| crystal | space group | case | method | remark | result |
|---|---|---|---|---|---|
| monoclinic LiGaW<sub>2</sub>O<sub>8</sub> | #13 | silicon substituting for gallium (SiGa), in the growth that favours it most | r²SCAN with HSE06 band edges | further charges may be stable | E<sub>form</sub> (E<sub>F</sub> at midgap) 0.39 eV |
| hexagonal La<sub>3</sub>CuSiSe<sub>7</sub> | #173 | silicon-site vacancy (VSi) | r²SCAN+rVV10 with HSE06 band edges | further charges may be stable | (2-/4-) transition level above the valence band 1.49 eV; (2-/4-) transition level below the conduction band 0.78 eV |